Computed values

r2SCAN+rVV10 run on C17H13FO2 (space group P-1) finished: elastic constant (C45) = 1.5 GPa, elastic constant (C46) = 2.6 GPa, elastic constant (C56) = 2.0 GPa
r2SCAN+U and HSE06 run on SrMnSeO6 (space group P312) finished: elastic constant (C11) = 261 GPa, elastic constant (C12) = 106 GPa, elastic constant (C13) = 61.0 GPa, elastic constant (C33) = 147 GPa, elastic constant (C44) = 47.5 GPa, elastic constant (C15) = -21.2 GPa
r2SCAN meta-GGA run on Pt3RhFe2 (space group #65) finished: elastic constant (C11) = 307 GPa, elastic constant (C12) = 183 GPa, elastic constant (C13) = 187 GPa, elastic constant (C22) = 305 GPa, elastic constant (C23) = 189 GPa, elastic constant (C33) = 324 GPa
r2SCAN meta-GGA run on Al2Y7Te2 (space group #44) finished: elastic constant (C11) = 80.3 GPa, elastic constant (C12) = 48.2 GPa, elastic constant (C13) = 43.7 GPa, elastic constant (C22) = 97.0 GPa, elastic constant (C23) = 36.6 GPa, elastic constant (C33) = 90.6 GPa
r2SCAN meta-GGA run on Pt2La2GeAs (space group #187) finished: elastic constant (C11) = 187 GPa, elastic constant (C12) = 119 GPa, elastic constant (C13) = 66.5 GPa, elastic constant (C33) = 125 GPa, elastic constant (C44) = 38.0 GPa
r2SCAN meta-GGA run on Al3AuRu2 (space group #123) finished: elastic constant (C11) = 329 GPa, elastic constant (C12) = 140 GPa, elastic constant (C13) = 113 GPa, elastic constant (C33) = 339 GPa, elastic constant (C44) = 92.0 GPa, elastic constant (C66) = 117 GPa
r2SCAN meta-GGA run on Ca2Pt (space group Fm-3m) finished: elastic constant (C11) = 102 GPa, elastic constant (C12) = 19.9 GPa, elastic constant (C44) = 11.4 GPa
r2SCAN meta-GGA run on pentacopper silicide (space group #8) finished: elastic constant (C44) = 53.7 GPa, elastic constant (C55) = 68.2 GPa, elastic constant (C66) = 63.2 GPa, elastic constant (C15) = -27.6 GPa, elastic constant (C25) = 11.1 GPa, elastic constant (C35) = 10.3 GPa
r2SCAN meta-GGA run on BeSr2Ge2O7 (space group #113) finished: elastic constant (C11) = 173 GPa, elastic constant (C12) = 77.8 GPa, elastic constant (C13) = 58.8 GPa, elastic constant (C33) = 172 GPa, elastic constant (C44) = 42.5 GPa, elastic constant (C66) = 67.6 GPa
r2SCAN+rVV10 run on C20H16Cu2N4O21V8 (space group P-1) finished: elastic constant (C44) = 10.9 GPa, elastic constant (C55) = 18.6 GPa, elastic constant (C66) = 15.3 GPa, elastic constant (C14) = 3.0 GPa, elastic constant (C15) = 9.7 GPa, elastic constant (C16) = -2.7 GPa
r2SCAN+rVV10 run on La6SbS5 (space group #12) finished: elastic constant (C44) = 64.6 GPa, elastic constant (C55) = 65.0 GPa, elastic constant (C66) = 44.6 GPa, elastic constant (C15) = -28.7 GPa, elastic constant (C25) = 28.2 GPa, elastic constant (C35) = 0.2 GPa
r2SCAN+U and HSE06 run on FeNiZnF6 (space group #102) finished: elastic constant (C11) = 138 GPa, elastic constant (C12) = 108 GPa, elastic constant (C13) = 96.4 GPa, elastic constant (C33) = 201 GPa, elastic constant (C44) = 37.2 GPa, elastic constant (C66) = 89.9 GPa
r2SCAN meta-GGA run on AuAgS4 (space group #13) finished: elastic constant (C11) = 84.9 GPa, elastic constant (C12) = 33.2 GPa, elastic constant (C13) = 38.4 GPa, elastic constant (C22) = 39.9 GPa, elastic constant (C23) = 31.2 GPa, elastic constant (C33) = 95.7 GPa
r2SCAN meta-GGA run on MgAgO2 (space group #65) finished: elastic constant (C11) = 253 GPa, elastic constant (C12) = 58.1 GPa, elastic constant (C13) = 26.9 GPa, elastic constant (C22) = 321 GPa, elastic constant (C23) = 120 GPa, elastic constant (C33) = 274 GPa
r2SCAN meta-GGA run on Co2ErSi2 (space group #139) finished: elastic constant (C11) = 292 GPa, elastic constant (C12) = 108 GPa, elastic constant (C13) = 102 GPa, elastic constant (C33) = 269 GPa, elastic constant (C44) = 123 GPa, elastic constant (C66) = 135 GPa
r2SCAN meta-GGA run on Tb2S3 (space group Pnma) finished: elastic constant (C44) = 54.5 GPa, elastic constant (C55) = 46.7 GPa, elastic constant (C66) = 43.6 GPa